Calculated properties

r²SCAN run on double perovskite Sr2TmSbO6, (001) surface plane, outermost layer 2 O, subsurface TmSb, from the bulk band edges (remark: 4f levels left out) finished: surface ionization energy = 5.93 eV
r²SCAN run on cubic La2O3 in Ia-3, (110) surface, ending in LaO2 over O, from the bulk band edges finished: surface ionization energy = 4.48 eV
PBEsol run on GaTaO4 in Pna21, (010) surface, 9.3 Å film finished: surface ionization energy = 8.04 eV
r²SCAN run on CaTi4N6 in Cmcm, orthorhombic, (130) surface plane finished: surface ionization energy = 4.27 eV
HSE06 run on SrNb6O16 in Amm2, orthorhombic, (010) surface plane, outermost layer Nb2O2, subsurface O, from the bulk band edges finished: surface ionization energy = 7.07 eV
HSE06 run on α-Zr2O(PO4)2 in C2/m, (001) surface, ending in ZrO3 over OP, from the bulk band edges finished: surface ionization energy = 7.50 eV
r²SCAN run on tetragonal Rb2KScF6, (001) surface plane, outermost layer F, subsurface 2 Rb, from the bulk band edges finished: surface ionization energy = 7.40 eV
r²SCAN+D3(BJ)-ATM run on MoSTe in Pmmn, orthorhombic, two-dimensional crystal, 2 layers finished: surface ionization energy = 5.17 eV
r²SCAN run on Mn2TiSe4 in Cm, monoclinic, (010) surface plane, 5.2 Å film finished: surface ionization energy = 5.52 eV
HSE06 run on BaAlF5 in P2_12_12_1, orthorhombic, (001) surface plane, outermost layer 2 F, subsurface Ba, from the bulk band edges finished: surface ionization energy = 8.84 eV
HSE06 run on KMnHP3O10 in C2/c, monoclinic, (110) surface plane, outermost layer half a layer of MnH, subsurface K, from the bulk band edges finished: surface ionization energy = 7.40 eV
r²SCAN run on BaCu4S3 in Pnma, (101) surface finished: surface ionization energy = 4.29 eV
HSE06 run on SrCu2O2 in I4_1/amd, tetragonal, (001) surface plane, outermost layer half a layer of SrO2, subsurface 2 Cu, from the bulk band edges finished: surface ionization energy = 4.47 eV
r²SCAN+U run on Ca2MnAl2Si3O12(OH) in P2_1/m, monoclinic, (10-1) surface plane, outermost layer half a layer of Al, subsurface O, from the bulk band edges finished: surface ionization energy = 6.20 eV
HSE06 run on Sr4SnO6 in R-3c, (02-21) surface, ending in O (out of Sr2O2) over O and Sr, from the bulk band edges finished: surface ionization energy = 6.00 eV
LDA run on Zr3S2Se4 in C2/m, sheet, 3 layers finished: surface ionization energy = 5.94 eV